Calculations on YInS2 (R3m, #160) with r2SCAN+rVV10 yield an elastic constant C11 of 80.0 GPa, an elastic constant C12 of 27.0 GPa, an elastic constant C13 of 24.7 GPa, an elastic constant C33 of 83.1 GPa, an elastic constant C44 of 14.9 GPa and an elastic constant C14 of -2.0 GPa.
Calculations on Sc6MgRu5 (Immm, #71) with r2SCAN meta-GGA yield an avg. Bader vol. (Sc) of 10.7 Å3, an avg. Bader vol. (Mg) of 7.2 Å3 and an avg. Bader vol. (Ru) of 26.6 Å3.